{"formula": "cubic V₃Sn(110)/tetragonal BaTiO₃(110) interface", "xc": "r2SCAN+rVV10", "remark": "this method failed a lab check: work of separation", "work of interfacial separation [J/m2]": 2.58}
{"formula": "monoclinic Cu₃TiCl₂F₆", "sg": "C2/m", "xc": "r2SCAN+U", "enthalpy of formation [eV atom⁻¹]": -2.12}
{"formula": "trigonal NbMo₃S₃Se₅", "sg": "P3m1", "case": "at 1 GPa", "xc": "r2SCAN+D3(BJ)", "atomic volume [Å^3/atom]": 19.4}
{"formula": "hR24-tungsten triboride", "xc": "DFT-r2SCAN", "spectral reflectance R(λ) at 450 nm [%]": 44, "spectral reflectance R(λ) at 550 nm [%]": 41, "spectral reflectance R(λ) at 633 nm [%]": 41, "spectral reflectance R(λ) at 650 nm [%]": 40}
{"formula": "trigonal Cr₂Ge", "sg": "P31m", "xc": "DFT-r2SCAN", "maximum atomic magnetic moment μ_max [μB]": 3.19, "μ_0M_s [T]": 0.00, "spin polarization ratio at the Fermi energy (absolute value) [%]": 0.00}
{"formula": "triclinic C₂₄H₃₂Cl₁₂N₆O₂Pd₃", "sg": "P1̄", "xc": "r2SCAN+rVV10", "distance to the convex hull [meV atom⁻¹]": 173, "cohesive energy (E_coh) [eV atom⁻¹]": 4.43, "mass per unit volume [g/cm3]": 2.20}
{"formula": "TiNb2Ga", "sg": "P4/mmm", "xc": "DFT-r2SCAN", "Ti 3d electron count per atom (filled states)": 2.8, "occupied Ti 3d band centre relative to EF [eV]": -1.45, "Nb 4d electron count per atom (filled states)": 4.3, "occupied Nb 4d band centre relative to EF [eV]": -1.90, "Ga 4s electron count per atom (filled states)": 1.1, "occupied Ga 4s band centre relative to EF [eV]": -7.09}
{"formula": "cubic CdCo₃V₄O₁₂", "sg": "Im3̄", "xc": "DFT-r2SCAN", "remark": "doubtful: the cells may be in different spin or electronic states, so their differences needn't come from the stated change", "mean density of states in a window of roughly ±0.4 eV centred on EF [states/eV per atom]": 0.520, "spin polarization ratio near the Fermi energy [%]": 69.43}
{"formula": "tetragonal CaTiPd₂", "sg": "P4/mmm", "case": "on the lattice of CaTiNi2", "xc": "MS2", "mean density of states in a window of roughly ±0.2 eV centred on EF [states/eV per atom]": 0.743}
{"formula": "monoclinic Cs₂Na₂CeS₄", "sg": "C2/m", "xc": "r2SCAN+rVV10", "electric field gradient Vzz at Cs [×10²¹ V/m²]": -4.33, "electric field gradient asymmetry η at the cesium nucleus": 0.53, "Cs NQCC (absolute value) [MHz]": 0.359, "highest Cs NQR frequency [MHz]": 0.075, "electric field gradient Vzz at Na [×10²¹ V/m²]": 0.53, "electric field gradient asymmetry η at the sodium nucleus": 0.22}
{"formula": "tetragonal Sr₄Au₂N", "sg": "I4/mmm", "xc": "DFT-r2SCAN", "spectral reflectance R(λ) at 450 nm [%]": 33, "spectral reflectance R(λ) at 550 nm [%]": 35, "spectral reflectance R(λ) at 633 nm [%]": 34, "spectral reflectance R(λ) at 650 nm [%]": 35}
{"formula": "monoclinic Ca₂YSbO₆", "sg": "Pc", "xc": "DFT-r2SCAN", "elastic constant C11 [GPa]": 232, "elastic constant C12 [GPa]": 98.4, "elastic constant C13 [GPa]": 83.1, "elastic constant C22 [GPa]": 270, "elastic constant C23 [GPa]": 86.5, "elastic constant C33 [GPa]": 202}
{"formula": "rhombohedral CuAu₄ZnAl₂", "sg": "R3̄m", "xc": "DFT-r2SCAN", "width of the hyperbolic frequency range [eV]": 0.00, "interband ε2 averaged over 800–2500 nm": 13}
{"formula": "monoclinic Ge₂SiSe₄", "sg": "P2₁/c", "case": "at 300 K", "xc": "r2SCAN+rVV10", "frequency at which the normalised accumulated lattice thermal conductivity reaches 50% [1/cm]": 23, "frequency at which the normalised accumulated lattice thermal conductivity reaches 90% [1/cm]": 54}
{"formula": "cubic Ba₂TaMnO₆", "sg": "Fm3̄m", "xc": "DFT-PBEsol", "remark": "not the ground state", "frequency of the lowest Γ-point optical mode (negative values denote imaginary frequencies) [1/cm]": 123.1}
{"formula": "triclinic LiBeBO₃", "sg": "P1̄", "case": "mobile holes (h⁺)", "xc": "HSE06 with spin–orbit coupling", "remark": "The holes are so heavy that they may hop rather than move in bands, which the calculation assumes", "thermopower S with 1e+18 carriers/cm³ at 900 K [uV/K]": 880, "thermopower S with 1e+19 carriers/cm³ at 900 K [uV/K]": 682, "thermopower S with 1e+20 carriers/cm³ at 900 K [uV/K]": 484, "thermopower S with 1e+21 carriers/cm³ at 900 K [uV/K]": 285}